Calculated properties

[r2SCAN+U shifted to the HSE06 gap] KBaMnO4 (space group Pnma): static refractive index n(0) = 1.89, optical permittivity ε_opt = 3.59, refractive index at a wavelength of 589 nm = 1.95, optical birefringence (λ → ∞) = 0.011, birefringence (λ = 589 nm) = 0.014, Abbe value = 21
[r2SCAN+U shifted to the HSE06 gap] Ba2CoRuO6 (space group C2/m): static refractive index n(0) = 2.46, optical permittivity ε_opt = 6.04, refractive index at a wavelength of 589 nm = 2.79, optical birefringence (λ → ∞) = 0.341, birefringence (λ = 589 nm) = 0.794, direct absorption onset at α = 1 μm⁻¹ = 2.42 eV
[r2SCAN shifted to the HSE06 gap] RaIrF6 (space group R-3): static refractive index n(0) = 1.67, optical permittivity ε_opt = 2.79, refractive index at a wavelength of 589 nm = 1.74, optical birefringence (λ → ∞) = 0.062, birefringence (λ = 589 nm) = 0.094, direct absorption onset at α = 1 μm⁻¹ = 2.24 eV
[r2SCAN+U shifted to the HSE06 gap] LiMoO2 (space group C2/m): static refractive index n(0) = 2.30, optical permittivity ε_opt = 5.30, refractive index at a wavelength of 589 nm = 2.42, optical birefringence (λ → ∞) = 0.280, birefringence (λ = 589 nm) = 0.375, Abbe value = 12